## Co3Ni intermetallic in P6_3/mmc
DFT (r2SCAN) results
remark: metallic, and in good metals electrons carry most of the heat
Pugh ratio (K/G): 1.99
longitudinal acoustic velocity: 6.43 km/s
transverse sound velocity: 3.52 km/s
average speed of sound: 3.93 km/s
Debye temp.: 532 K
minimum lattice thermal conductivity κ_min: 1.6 W m-1 K-1

## lanthanum yttrium selenide (La6YSe8) in Fm-3m
r²SCAN+rVV10 results
volume: 29.4 Å3/atom